DFT results

According to HSE06 + SOC, bismuth telluroiodide [P3m1, trigonal] has a σ/τ at zero doping and T = 300 K of 0.00042 ×10¹⁸ per Ω m s, a σ/τ at zero doping and T = 600 K of 0.061 ×10¹⁸ per Ω m s and a σ/τ at zero doping and T = 900 K of 0.43 ×10¹⁸ per Ω m s.

According to r²SCAN+U+rVV10, ZnMnIn2Br6 [P1, triclinic] has a formation energy from the elements of -0.92 eV per atom.

According to PET-OMat-S (machine-learned potential), AlIrLi2 [I4/mmm, tetragonal] has a formation energy from the elements of -0.35 eV per atom.

At the the RPA on formation and cohesion (on r²SCAN's orbitals) level, Li2IrSn [F-43m, cubic] shows an E_coh (RPA) of 3.77 eV per atom.

According to r²SCAN+rVV10, AgOCN [P21/m] has an E_hull of 241 meV/atom, a cohesion energy of 4.92 eV per atom and a D_calc of 4.44 g/cm^3. As measured, AgOCN (P21/m) has a density of 4 g/cm³ (293 K).

According to r²SCAN+U, NaMoSiO5 [C2/c, monoclinic] has a hole effective mass at 5° from the c axis of 0.87 m₀, a m* of holes at 5° from the normal to (100) of 2.1 m₀ and an effective hole mass parallel to b of 2.3 m₀.

At the r²SCAN+rVV10 with HSE06 band edges level, I41/a HfGeO4(001) on P42/nmc HfO2(001) shows a hole barrier from the film into the substrate of -0.23 eV and an electron barrier from the substrate into the film of -0.29 eV.

At the r²SCAN+rVV10 level, cubic CsF(100) covered by zinc-blende AlSb(110) shows a work of separation of 0.128 J/m^2, a d_min (film–substrate) of 3.97 angstrom and an interface dipole Δ of 0.0671 eV.

At the HSE06 + SOC level, electrons in ScWN3 [P21/m] shows a thermoelectric power at 900 K and a carrier density of 1e+18 cm⁻³ of -646 μV K⁻¹, a thermoelectric power at 900 K and a carrier density of 1e+19 cm⁻³ of -449 μV K⁻¹, a thermoelectric power at 900 K and a carrier density of 1e+20 cm⁻³ of -263 μV K⁻¹ and a thermoelectric power at 900 K and a carrier density of 1e+21 cm⁻³ of -132 μV K⁻¹.

At the r²SCAN+rVV10 shifted to the HSE06 gap level, SrPb2(BO3)2 [P-3] shows a direct absorption edge (α = 1 μm⁻¹) of 4.53 eV, a computed absorption onset energy minus bandgap of 0.17 eV, a direct absorption edge (α = 10 μm⁻¹) of 4.71 eV, a direct optical absorption coefficient α at λ = 589 nm of 0.00 per μm and a theoretical maximum power conversion efficiency of a 0.5 μm thick solar cell from direct absorption of 0.0 %.

At the r²SCAN with HSE06 band edges level, a zinc vacancy (V_{Zn}) in RbZn4(BO3)3 [P2/c, monoclinic] (4g (0.49, 0.15, 0.12)) (remark: further charges may be stable) shows a (2-/1-) charge transition level above the VBM of 2.47 eV and a (2-/1-) charge transition level below the CBM of 2.29 eV.

At the r²SCAN level, the (01-111) surface of LiNbO2 [R3m] (ending in O over Nb and, on the other side, ending in O over Li) shows a surface energy averaged over both terminations of 1.85 J/m^2 and a half the trace of the mean surface stress tensor (tensile positive) of 0.2 N/m.

According to HSE06, C12H6O4S4 [P21/c, monoclinic] has a computed band gap of 1.73 eV.

At the r²SCAN+rVV10 level, Hf4AlSb2N2 [P63/mmc, hexagonal] (ISPIN = 1) shows a formation energy from the elements of -1.06 eV per atom.

According to r²SCAN+rVV10, KNaCeBr6 [P42nm, tetragonal] has a computed band gap of 1.17 eV.

At the r²SCAN+rVV10 level, Ag2CdSnTe4 [I-42m, tetragonal] shows a modulus of rigidity (G) of 13 GPa and a modulus of elasticity in tension of 35 GPa.

At the HSE06 level, Tl2PdCr2S6 [C2/m] shows a computed Eg^dir of 0.90 eV and a computed band gap with SOC of 0.81 eV.

At the r²SCANh level, stannite copper zinc germanium sulfide shows a computed band gap of 1.53 eV. As measured, it has a band gap of 2.25 eV (stannite, 300 K, direct).

According to r²SCAN + SOC, holes in Na3AuO2 [P42/mnm] (remark: The holes are so heavy that they may hop rather than move in bands, which the calculation assumes) has a thermoelectric power at 300 K and a carrier density of 1e+18 cm⁻³ of 699 μV K⁻¹, a thermoelectric power at 300 K and a carrier density of 1e+19 cm⁻³ of 501 μV K⁻¹, a thermoelectric power at 300 K and a carrier density of 1e+20 cm⁻³ of 304 μV K⁻¹ and a thermoelectric power at 300 K and a carrier density of 1e+21 cm⁻³ of 121 μV K⁻¹.

At the r²SCAN level, Y2NiIn8(1 1 3) surface [P4/mmm, tetragonal] (ISPIN = 1) shows a work function of 4.07 eV.

At the r²SCAN level, MnP2S6 [C2/c, monoclinic] shows an average on-site plus induced spin moment μs per Mn of 5 μ_B.

According to HSE06, TaAu [P4/nmm, tetragonal] ((2,2) superlattice) has a computed band gap of 0.00 eV.

According to SevenNet-0 (machine-learned potential), Ca2AgGa [Fm-3m, cubic] has a volume per atom of 25.4 Å³ per atom.

According to LDA, a sheet of SnTeS4 [Pmn21] (1 layer) has a surface electron affinity of 5.27 eV.